DFT results

## Sr-Ag-In compound SrAg4In4 (#87)
r²SCAN results
cell volume: 431.1 Å³
number of atoms in the cell: 18

## MnFe2Co (Pmm2)
r²SCAN results
cell volume: 97.28 Å³
number of atoms in the cell: 8

## yttrium platinum palladium silicide Y2Pt3PdSi2 (#156)
GGA-PBEsol results
cell volume: 141.3 Å³
number of formula units Z: 1
volume per atom: 17.67 Å³

## Ti3Ta3C4N2 (#99)
SG4 results
cell volume (12 atoms): 123.5 Å³
volume per atom: 10.29 Å³